[LDA+U] α-PtO2 [P-3m1] (remark: doubtful: it relaxed to a cell whose proportions differ from the given one's by over 8%): lowest optical phonon at the zone centre (negative if imaginary) = 523.0 cm⁻¹
[r²SCAN+D3(BJ)] monoclinic N [No. 15], pressurized to 2 GPa: lowest optical phonon at the zone centre (negative if imaginary) = 84.29 cm⁻¹
[PET-OMat-S (machine-learned potential)] TiIrGe [P-6m2], -0.75% uniaxial strain along [0001]: lowest optical phonon at the zone centre (negative if imaginary) = 102.6 cm⁻¹
[CHGNet 0.3.0 (machine-learned potential)] AuAg2 [C2/m], -1.5% biaxial strain in the (001) plane: lowest optical phonon at the zone centre (negative if imaginary) = 41.51 cm⁻¹
[r²SCAN] tetragonal Ag₂HgGeTe₄ [No. 121], under biaxial strain of +1% in the (100) plane: lowest optical phonon at the zone centre (negative if imaginary) = 22.04 cm⁻¹
[rVV10] trigonal WReS₃Se [No. 156]: lowest optical phonon at the zone centre (negative if imaginary) = 21.43 cm⁻¹
[WC] tetragonal Ti₂InGa [No. 123]: lowest optical phonon at the zone centre (negative if imaginary) = 104.0 cm⁻¹
[GGA-PBEsol] monoclinic Ca₄Au₂SbP [No. 10]: lowest optical phonon at the zone centre (negative if imaginary) = 35.01 cm⁻¹
[GGA-PBEsol] trigonal In₂Al₄AsSb₅ [No. 156]: lowest optical phonon at the zone centre (negative if imaginary) = 25.24 cm⁻¹
[SOGGA11] cubic CaMgIn₂ [No. 225]: lowest optical phonon at the zone centre (negative if imaginary) = 65.01 cm⁻¹
[MACE-MPA-0+D3(BJ) (machine-learned potential)] monoclinic AsSBr [No. 11]: lowest optical phonon at the zone centre (negative if imaginary) = 20.09 cm⁻¹
[PET-MAD-S 1.6 (machine-learned potential)] cubic TaIrSi [No. 216], -4.5% [111] uniaxial strain: lowest optical phonon at the zone centre (negative if imaginary) = 202.7 cm⁻¹